Computed values

Task: estimate the PBE result for BaCu2GeS4 (P3121).
Answer: unit-cell volume 531.6 Å³ and number of formula units Z 3

Q: What does SCAN0 give for gallium arsenate (C2221)?
A: The unit-cell volume (24 atoms) is 359.3 Å³ and the volume per atom is 14.97 Å³.

Task: estimate the HSE06 result for Sc6Te5 (C2/m).
Answer: cell volume (22 atoms) 559.9 Å³ and volume per atom 25.45 Å³

Task: estimate the BEEF-vdW result for Ga5AlN3P3 (P3m1).
Answer: unit cell volume 192.6 Å³ and number of atoms in the cell 12

Task: estimate the rVV10 result for tin(IV) fluoride (C2/c).
Answer: unit cell volume (20 atoms) 233.3 Å³

Task: estimate the EAM (force field) result for Fe3CoPdNi (Amm2).
Answer: conventional cell volume 145.5 Å³, number of atoms in the cell 12 and volume per atom 12.13 Å³

Task: estimate the PBE result for iron distannide (Fmmm).
Answer: unit cell volume 459.0 Å³ and number of formula units Z 8

Task: estimate the HSE06 result for monoclinic copper germanium sulfide (Cc).
Answer: cell volume V (24 atoms) 447.3 Å³ and volume per atom 18.64 Å³

Task: estimate the r2SCAN result for Ta3C2 (R-3m).
Answer: unit-cell volume (hexagonal axes) 190.8 Å³ and number of atoms in the cell 15

Task: estimate the GFN1-xTB (tight binding) result for anatase (titanium dioxide).
Answer: conventional cell volume (Z = 4) 122.1 Å³

Q: What does r2SCAN give for Pt3Ga5 (I4/m)?
A: The unit cell volume (32 atoms) is 533.1 Å³.

Task: estimate the r2SCAN result for Ti5Al2Sn (I4/mmm).
Answer: unit cell volume 274.2 Å³ and number of atoms in the cell 16

Task: estimate the LDA result for Ca3Sc2O6 (I4/mmm).
Answer: conventional cell volume (22 atoms) 288.9 Å³ and volume per atom 13.13 Å³

Task: estimate the r2SCAN+rVV10 result for PtPS (Pbcn).
Answer: unit cell volume 445.2 Å³, number of formula units Z 8 and volume per atom 18.55 Å³

Task: estimate the r2SCAN result for BaGe2 (P4332).
Answer: volume of the unit cell 334.1 Å³ and number of formula units Z 4

Q: What does r2SCAN+SOC give for Y3ZnAl2 (P4/mmm)?
A: The cell volume (Z = 1) is 138.9 Å³ and the volume per atom is 23.15 Å³.

Task: estimate the r2SCAN+rVV10 result for LaPaO4 (P4/mmm).
Answer: cell volume V (Z = 1) 83.46 Å³ and volume per atom 13.91 Å³

Task: estimate the mBEEF result for Hg4MgSe4Te (Imm2).
Answer: conventional cell volume (20 atoms) 602.5 Å³ and volume per atom 30.13 Å³

Q: What does r2SCAN give for ZnMn4Se8 (F-43m)?
A: The volume of the unit cell is 1137 Å³ and the number of atoms in the cell is 52.

Task: estimate the PET-OMat-S (machine-learned potential) result for Fe2PtNiB2 (Fmm2).
Answer: unit cell volume 237.1 Å³, number of formula units Z 4 and volume per atom 9.880 Å³

Task: estimate the r2SCAN result for Y3BiO6 (R-3).
Answer: unit cell volume (hexagonal axes, 60 atoms) 933.8 Å³ and volume per atom 15.56 Å³

Task: estimate the PET-MAD-S 1.6 (machine-learned potential) result for rock-salt CsBr (Fm-3m).
Answer: conventional cell volume 391.2 Å³ and number of formula units Z 4

Task: estimate the PBEsol result for Zr6OsSb2 (P-62m).
Answer: cell volume V (Z = 1) 190.7 Å³

Q: What does PBEsol give for V3Cr (P4/mmm)?
A: The conventional cell volume (4 atoms) is 49.69 Å³.